Task: estimate the r2SCAN+rVV10 result for triclinic ZnC$_{6}$H$_{2}$O$_{4}$N$_{2}$·2H$_{2}$O in P-1.
Answer: distance to the next valence band 0.21 eV

Q: What does DFT-r2SCAN give for La2InGa2 in C2/m?
A: The mean Bader basin volume (La) is 26.4 Å³, the mean Bader basin volume (In) is 27.0 Å³ and the mean Bader basin volume (Ga) is 26.4 Å³.

Q: What does r2SCAN+rVV10 give for Sr6Sb3O2 in I4/mmm?
A: The plasma frequency is 1.82 eV, the rms Fermi velocity is 2.60 ×10⁵ m/s, the resistivity times mean free path is 42.7 ×10⁻¹⁶ Ω m², the lowest plasma frequency is 1.09 eV, the highest plasma frequency is 2.09 eV and the resistivity times mean free path along best axis is 32.2 ×10⁻¹⁶ Ω m².

Q: What does r2SCAN with HSE06 band edges give for the point defect La$_{Hf}$ in orthorhombic LaCuHf$_{2}$N$_{4}$ in Cmcm (at the chemical potentials of the host's decomposition phases)?
A: The formation energy with Fermi level at valence band top (charge 0) is 1.72 eV and the formation energy with Fermi level at valence band top (charge -1) is 1.72 eV.